Computed values

r2SCAN predicts that ZnPt2V [I4/mmm] has a unit cell volume of 115.4 Å³, a number of atoms in the cell of 8 and a volume per atom of 14.42 Å³.
mBEEF predicts that Pt2Mo-type Ni2V [Immm] has a cell volume V of 66.22 Å³ and a number of formula units Z of 2.
PBEsol predicts that GaTi2C MAX phase has a cell volume V of 106.7 Å³ and a number of atoms in the cell of 8.
r2SCAN gives AlCuDy [P-62m] a volume of the unit cell of 169.1 Å³ and a number of atoms in the cell of 9.